Simulation summary

Y₂AlSn₂ (Immm, no. 71) was studied in r²SCAN, where its reflectance (450 nm) equals 51 %, its reflectance (550 nm) equals 49 %, its reflectance (633 nm) equals 52 % and its reflectance (650 nm) equals 53 %.
Within r²SCAN, CaPt₇Bi₂P₂ (I4/mmm, no. 139) is found to have a reflectance (450 nm) of 59 %, a reflectance (550 nm) of 60 %, a reflectance (633 nm) of 57 % and a reflectance (650 nm) of 58 %.
Within r²SCAN, Zr₄N (Cmce, no. 64) is found to have a reflectance (450 nm) of 51 %, a reflectance (550 nm) of 54 %, a reflectance (633 nm) of 54 % and a reflectance (650 nm) of 54 %.
La₂Rh₄GaSi₃ (P4̄m2, no. 115) was studied in r²SCAN, where its reflectance (450 nm) equals 44 %, its reflectance (550 nm) equals 45 %, its reflectance (633 nm) equals 52 % and its reflectance (650 nm) equals 53 %.
Y₂NiGaGe₅ (Amm2, no. 38) was studied in r²SCAN, where its reflectance (450 nm) equals 52 %, its reflectance (550 nm) equals 52 %, its reflectance (633 nm) equals 54 % and its reflectance (650 nm) equals 55 %.
Mg₃In₂Ga₂ (P1̄, no. 2) was studied in r²SCAN, where its reflectance (450 nm) equals 83 %, its reflectance (550 nm) equals 82 %, its reflectance (633 nm) equals 81 % and its reflectance (650 nm) equals 81 %.
Within r²SCAN, MgAg₂Ga₅ (Pbam, no. 55) is found to have a reflectance (450 nm) of 80 %, a reflectance (550 nm) of 80 %, a reflectance (633 nm) of 80 % and a reflectance (650 nm) of 80 %.
ordered Cu₇In₀.₅Ga₀.₅ (P4/mmm, no. 123) was studied in r²SCAN, where its reflectance (450 nm) equals 49 %, its reflectance (550 nm) equals 69 %, its reflectance (633 nm) equals 83 % and its reflectance (650 nm) equals 86 %.
Within r²SCAN, MoRh₅Pt₂ (Pbam, no. 55) is found to have a reflectance (450 nm) of 75 %, a reflectance (550 nm) of 76 %, a reflectance (633 nm) of 77 % and a reflectance (650 nm) of 77 %.
Within r²SCAN, NbRuGe (P6̄2m, no. 189) is found to have a reflectance (450 nm) of 56 %, a reflectance (550 nm) of 61 %, a reflectance (633 nm) of 58 % and a reflectance (650 nm) of 57 %.
Na₄AuSn (Fmmm, no. 69) was studied in r²SCAN, where its reflectance (450 nm) equals 62 %, its reflectance (550 nm) equals 43 %, its reflectance (633 nm) equals 42 % and its reflectance (650 nm) equals 43 %.
Within r²SCAN, RhIr (C2/m, no. 12) is found to have a reflectance (450 nm) of 78 %, a reflectance (550 nm) of 79 %, a reflectance (633 nm) of 79 % and a reflectance (650 nm) of 79 %.
Mg₂Cu₃Al (P6₃/mmc, no. 194) was studied in r²SCAN, where its reflectance (450 nm) equals 70 %, its reflectance (550 nm) equals 71 %, its reflectance (633 nm) equals 64 % and its reflectance (650 nm) equals 64 %.
TaMo₃BeB₃ (Amm2, no. 38) was studied in r²SCAN, where its reflectance (450 nm) equals 47 %, its reflectance (550 nm) equals 50 %, its reflectance (633 nm) equals 51 % and its reflectance (650 nm) equals 51 %.
Within r²SCAN, NbNi₄Al₃ (R3̄m, no. 166) is found to have a reflectance (450 nm) of 49 %, a reflectance (550 nm) of 48 %, a reflectance (633 nm) of 48 % and a reflectance (650 nm) of 48 %.
Within r²SCAN, Mg₄RhIrSi₂ (P6̄m2, no. 187) is found to have a reflectance (450 nm) of 55 %, a reflectance (550 nm) of 51 %, a reflectance (633 nm) of 48 % and a reflectance (650 nm) of 49 %.
Within r²SCAN, Hf5SnGe2 (I4/mcm) is found to have a reflectance (450 nm) of 43 %, a reflectance (550 nm) of 45 %, a reflectance (633 nm) of 47 % and a reflectance (650 nm) of 47 %.
Within r²SCAN, alpha-Ta5Si3 (I4/mcm) is found to have a reflectance (450 nm) of 51 %, a reflectance (550 nm) of 52 %, a reflectance (633 nm) of 53 % and a reflectance (650 nm) of 53 %.
Within r²SCAN, LaScTiIr2 (I-4m2) is found to have a reflectance (450 nm) of 46 %, a reflectance (550 nm) of 50 %, a reflectance (633 nm) of 48 % and a reflectance (650 nm) of 50 %.
Within r²SCAN, La₂Pt₃Ga₄Sn (P4̄m2, no. 115) is found to have a reflectance (450 nm) of 50 %, a reflectance (550 nm) of 50 %, a reflectance (633 nm) of 56 % and a reflectance (650 nm) of 57 %.
Within r²SCAN, SrIrGe (P6̄m2, no. 187) is found to have a reflectance (450 nm) of 50 %, a reflectance (550 nm) of 51 %, a reflectance (633 nm) of 52 % and a reflectance (650 nm) of 52 %.
Within r²SCAN, Hf4IrCu (P4/mmm) is found to have a reflectance (450 nm) of 50 %, a reflectance (550 nm) of 51 %, a reflectance (633 nm) of 51 % and a reflectance (650 nm) of 51 %.
Within r²SCAN, ZrS (P4/nmm, no. 129) is found to have a reflectance (450 nm) of 53 %, a reflectance (550 nm) of 61 %, a reflectance (633 nm) of 61 % and a reflectance (650 nm) of 61 %.
Ta₂RhCu (P4mm, no. 99) was studied in r²SCAN, where its reflectance (450 nm) equals 56 %, its reflectance (550 nm) equals 55 %, its reflectance (633 nm) equals 47 % and its reflectance (650 nm) equals 48 %.